Simulation summary

Formula	Space group	System	Theory	Remark	Result
Mn2Co4GaSn	R-3m	-	r²SCAN	-	elastic stiffness C11 330 GPa; elastic stiffness C12 109 GPa; elastic stiffness C13 86.1 GPa; elastic stiffness C33 354 GPa; elastic stiffness C44 82.2 GPa; elastic stiffness C14 -38.5 GPa
NiCoPdS4	Imma	-	r²SCAN	-	Ni 3d orbital occupancy per atom 8.5; barycentre of the filled part of the Ni 3d band referenced to the Fermi energy -2.86 eV; Co 3d orbital occupancy per atom 7.7; barycentre of the filled part of the Co 3d band referenced to the Fermi energy -2.07 eV; Pd 4d orbital occupancy per atom 8.9; barycentre of the filled part of the Pd 4d band referenced to the Fermi energy -3.14 eV
CaYCuTeSe2	Cmcm	N(Se) center, in the growth limit that most favours this defect	r2SCAN+rVV10 with HSE06 band edges	-	midgap formation energy 2.20 eV
Sc6SiSe5	C2/m	-	r2SCAN, harmonic	-	frequency of the lowest-lying optic mode at the Brillouin-zone centre (r²SCAN, imaginary taken as negative) 104 cm^-1; ω_max(Γ) (r2SCAN, no LO-TO splitting) 385 cm^-1; lowest r2SCAN vibrational frequency among modes that double the unit cell (negative for an imaginary mode) 74 cm^-1; largest imaginary phonon frequency (r2SCAN, given as negative, 0 if none) 0 cm^-1; maximum phonon wavenumber at the r2SCAN level 385 cm^-1; r2SCAN phonon frequency averaged over all modes 182 cm^-1
Cu6Zn5Si	Cmmm	-	r²SCAN	-	density of states at the Fermi level 0.20 per eV per atom
Ta3MoGa2C2	P3m1	-	SOGGA	-	ΔE_f -0.50 eV/atom
Cu(C3H4O3N)2·2H2O	P-1	-	r2SCAN+rVV10	-	m_e* (DOS) 13 mₑ; 300 K effective density of conduction-band states N_C 1.1e+21 cm⁻³; energy difference from the first conduction band to the next with the same spin 1.09 eV; energy distance to the bottom of the conduction band of opposite spin 1.14 eV; m_h 21 mₑ; valence-band density-of-states effective mass 9.0 mₑ
K2Pu2Cl7	Cmmm	-	HSE	-	calculated bandgap E_g for a single spin orientation 5.91 eV
La4SiBiSe2	P2/m	-	r2SCAN+rVV10	-	interband imaginary permittivity ε″ at 0.5 eV 0.96; interband imaginary permittivity ε″ at 0.75 eV 0.82; interband imaginary permittivity ε″ at 1 eV 3.5; interband imaginary permittivity ε″ at 1.25 eV 7.2; interband imaginary permittivity ε″ at 1.5 eV 9.0; interband imaginary permittivity ε″ at 2 eV 6.6
YRu4Sb12	Im-3	-	r²SCAN	-	principal EFG component V_zz at the Y site 0.00 ×10²¹ V/m²; principal EFG component V_zz at the Ru site 6.25 ×10²¹ V/m²; asymmetry parameter η of the Ru EFG tensor 0.00; magnitude of C_Q(Ru) 69.5 MHz; highest ν_NQR(Ru) 20.8 MHz; principal EFG component V_zz at the Sb site -19.3 ×10²¹ V/m²
Sr2CeO4	Pbam	-	r²SCAN	-	average electron effective mass 32.00 mₑ
La2AuAs2O	C2/m	electrons	r2SCAN+SOC	The undoped crystal's own electrons and holes change the coefficient by 10 μV/K or more up to 10¹⁹ per cm³ at 300 K, up to 10²⁰ at 600 K and up to 10²⁰ at 900 K, and the second set's often at heavier doping and lower temperature too. Those values hang on the gap, and on giving electrons and holes the same relaxation time. r2SCAN usually makes a gap too narrow. HSE06 gives these bands a gap of 0.27 eV	peak relaxation-time-normalized power factor at room temperature 12 ×10¹⁰ W/(m K² s); peak relaxation-time-normalized power factor at 600 K 27 ×10¹⁰ W/(m K² s); peak relaxation-time-normalized power factor at 900 K 33 ×10¹⁰ W/(m K² s)
GaP3O9	Cc	-	r²SCAN	-	elastic stiffness C44 47.9 GPa; elastic stiffness C55 56.4 GPa; elastic stiffness C66 68.3 GPa; elastic stiffness C15 -15.4 GPa; elastic stiffness C25 -5.8 GPa; elastic stiffness C35 -5.6 GPa
Y3Co2Ge3	Cmcm	-	r²SCAN	-	net magnetization 0.00 μB per atom
FeCoB	Fmmm	(001) surface plane	r²SCAN	-	work function 5.05 eV
La3CuGeS7	P63	absolute temperature 600 K	r²SCAN	-	50% thermal conductivity accumulation frequency at 100 nm grain size 43 cm^-1; 90% thermal conductivity accumulation frequency at 100 nm grain size 95 cm^-1